{"compound": "Mn16Rh15GaSi16", "space_group": "Cm", "method": "GGA-PBEsol", "modulus of rigidity [GPa]": 74, "Young's modulus (Y) [GPa]": 193}
{"compound": "SrCu3Ga2", "space_group": "Cmcm", "method": "r²SCAN", "modulus of rigidity [GPa]": 34.8, "Young's modulus (Y) [GPa]": 90.9, "Poisson's ratio": 0.30, "crystallographic density Dx [g/cm³]": 6.59, "inverse volume compressibility [GPa]": 76.4, "elastic anisotropy index Aᵁ": 0.24}